First-principles data

DFT (r2SCAN) run on α-cristobalite SiO₂ finished: unit cell volume = 172.7 Å³, number of formula units Z = 4
PET-MAD-S 1.6+D3(BJ) (machine-learned potential) run on SrCuInSe₃ [#11] finished: unit cell volume = 287.3 Å³, number of atoms in the cell = 12, volume per atom = 23.94 Å³
PET-OMat-S (machine-learned potential) run on ZrTi2O [Cmmm] finished: unit cell volume (8 atoms) = 120.2 Å³
r²SCAN+rVV10 run on Sn₂SiSe₆ [#15] finished: unit cell volume = 1058 Å³, number of atoms in the cell = 36
r²SCAN+D4 run on SeOCl2 [P-1] finished: unit cell volume = 199.4 Å³, number of formula units Z = 2, volume per atom = 24.92 Å³
DFT (LDA) run on MgY₃O [#221] finished: unit cell volume = 104.9 Å³, number of formula units Z = 1
optB88-vdW run on LaRu₂In₂B [#123] finished: unit cell volume = 114.9 Å³, number of formula units Z = 1
rigid-ion Morse (force field) run on SrCaZn₂O₄ [#31] finished: unit cell volume = 208.2 Å³, number of formula units Z = 2, volume per atom = 13.01 Å³
DFT (r2SCAN) run on Pb3NdAlTi3O12 [R3c] finished: unit cell volume (hexagonal axes) = 1418 Å³, number of atoms in the cell = 120
DFT (r2SCAN) run on Mo₂GaC [#160] finished: unit cell volume (hexagonal axes) = 158.1 Å³, number of atoms in the cell = 12, volume per atom = 13.18 Å³
PET-OMat-S (machine-learned potential) run on TaVC₂ [#187] finished: unit cell volume = 48.35 Å³, number of atoms in the cell = 4
rev-vdW-DF2 run on SbAs [R3m] finished: unit cell volume (hexagonal axes) = 158.0 Å³, number of formula units Z = 3
PET-OMAD-S (machine-learned potential) run on zinc-blende GaP [#216] finished: unit cell volume = 160.8 Å³, number of atoms in the cell = 8
rVV10 run on W₃Mo₂S₇Se₃ [#8] finished: unit cell volume = 582.3 Å³, number of atoms in the cell = 30, volume per atom = 19.41 Å³
DFT-PBEsol run on Fe₂Al [#164] finished: unit cell volume = 35.34 Å³, number of atoms in the cell = 3, volume per atom = 11.78 Å³
hybrid DFT (HSE06) run on BaAg₂PbS₄ [#23] finished: unit cell volume = 421.0 Å³, number of formula units Z = 2